{"formula": "tetragonal Mo2CaSrO8", "sg": "I-4", "xc": "LDA", "unit cell volume [Å³]": 310.7, "number of formula units Z": 2}
{"formula": "Be3MgO4", "sg": "Amm2", "xc": "MACE-MPA-0 (machine-learned potential)", "cell volume V [Å³]": 137.4, "number of formula units Z": 2}
{"formula": "monoclinic EuI2O6", "sg": "C2/c", "xc": "r²SCAN", "volume of the conventional unit cell [Å³]": 595.1, "number of atoms in the cell": 36}
{"formula": "orthorhombic AgLiSc2Se4", "sg": "Ima2", "xc": "PET-OMat-S (machine-learned potential)", "volume of the conventional unit cell (Z = 4) [Å³]": 693.0, "volume per atom [Å³]": 21.66}
{"formula": "B1 calcium oxide", "xc": "r2SCAN+rVV10", "unit cell volume (Z = 4) [Å³]": 110.2}
{"formula": "tetragonal germanium dioxide", "xc": "rigid-ion Morse (force field)", "cell volume V (6 atoms) [Å³]": 56.43}
{"formula": "TaWMoAl", "sg": "F-43m", "xc": "LDA", "conventional cell volume (16 atoms) [Å³]": 247.3}
{"formula": "hilgardite-1A (Ca2B5O9Cl·H2O)", "xc": "r²SCAN", "volume of the conventional unit cell [Å³]": 205.4, "number of atoms in the cell": 20, "volume per atom [Å³]": 10.27}
{"formula": "monoclinic nickel metavanadate (NiV2O6)", "sg": "P21/c", "xc": "r2SCAN+U", "unit cell volume (Z = 2) [Å³]": 186.8}
{"formula": "monoclinic MoGaO3", "sg": "C2/m", "xc": "r2SCAN+U+rVV10", "volume of the conventional unit cell (Z = 4) [Å³]": 238.0}
{"formula": "orthorhombic PtIr2Zr", "sg": "Cmmm", "xc": "PBEsol", "unit cell volume (Z = 2) [Å³]": 123.2}
{"formula": "trigonal AlAg", "sg": "P-3m1", "xc": "SCAN", "volume of the conventional unit cell (4 atoms) [Å³]": 65.65}
{"formula": "tetragonal Ta2LaSiGeC", "sg": "P4mm", "xc": "PBEsol", "unit cell volume (6 atoms) [Å³]": 105.2, "volume per atom [Å³]": 17.53}
{"formula": "Zr6PtCd", "sg": "Pm-3", "xc": "r²SCAN", "unit cell volume [Å³]": 168.7, "number of atoms in the cell": 8, "volume per atom [Å³]": 21.09}
{"formula": "trigonal Ga7Sc5O18", "sg": "P31m", "xc": "r²SCAN", "volume of the conventional unit cell (30 atoms) [Å³]": 323.4, "volume per atom [Å³]": 10.78}
{"formula": "tetragonal Ta4As5", "sg": "I4/m", "xc": "SevenNet-l3i5 (machine-learned potential)", "cell volume (18 atoms) [Å³]": 336.6, "volume per atom [Å³]": 18.70}
{"formula": "InSbSeS2", "sg": "Pnma", "xc": "r2SCAN+rVV10", "unit cell volume [Å³]": 494.2, "number of formula units Z": 4, "volume per atom [Å³]": 24.71}
{"formula": "TiSn2HfO8", "sg": "P-1", "xc": "MACE-MPA-0 (machine-learned potential)", "conventional cell volume (12 atoms) [Å³]": 145.5, "volume per atom [Å³]": 12.13}
{"formula": "monoclinic La6As3P", "sg": "Cm", "xc": "PBEsol", "conventional cell volume [Å³]": 640.2, "number of formula units Z": 2}
{"formula": "hexagonal USr2N3Cl", "sg": "P63/mmc", "xc": "r²SCAN", "volume of the unit cell [Å³]": 281.4, "number of atoms in the cell": 14}
{"formula": "Pb3SiC2", "sg": "P3m1", "xc": "LDA", "unit cell volume [Å³]": 118.8, "number of atoms in the cell": 6, "volume per atom [Å³]": 19.81}
{"formula": "rhombohedral AlGa3P3Sb", "sg": "R3m", "xc": "GFN1-xTB (tight binding)", "cell volume (hexagonal axes) [Å³]": 561.0, "number of atoms in the cell": 24}
{"formula": "ε-Fe2N-type ditungsten carbide", "xc": "AM05", "cell volume [Å³]": 110.9, "number of formula units Z": 3, "volume per atom [Å³]": 12.32}
{"formula": "tetragonal CuSrGe3", "sg": "I4mm", "xc": "PBEsol", "volume of the conventional unit cell [Å³]": 195.0, "number of atoms in the cell": 10}
{"formula": "tetragonal Ga2Rh5Y2Sb", "sg": "P4/mbm", "xc": "r²SCAN", "unit-cell volume (Z = 2) [Å³]": 341.0}
{"formula": "orthorhombic InZr3", "sg": "Pmma", "xc": "r²SCAN", "unit cell volume [Å³]": 537.8, "number of formula units Z": 6}
{"formula": "potassium zinc fluoride fluoroperovskite", "xc": "PBEsol", "unit cell volume (Z = 1) [Å³]": 66.84, "volume per atom [Å³]": 13.37}
{"formula": "BiInS2", "sg": "R-3m", "xc": "r²SCAN", "cell volume V (hexagonal axes) [Å³]": 315.0, "number of atoms in the cell": 12}
{"formula": "B2AsSb", "sg": "R3m", "xc": "LDA", "unit-cell volume (hexagonal axes, 12 atoms) [Å³]": 186.2, "volume per atom [Å³]": 15.52}
{"formula": "trigonal Al2AsSb", "sg": "P3m1", "xc": "SCAN", "unit cell volume [Å³]": 104.0, "number of formula units Z": 1}
{"formula": "Pd2Pb", "sg": "P63/mmc", "xc": "r²SCAN", "conventional cell volume (6 atoms) [Å³]": 108.2}
{"formula": "cubic Pd7Mn", "sg": "Fm-3m", "xc": "r2SCAN+rVV10", "unit-cell volume (32 atoms) [Å³]": 471.7}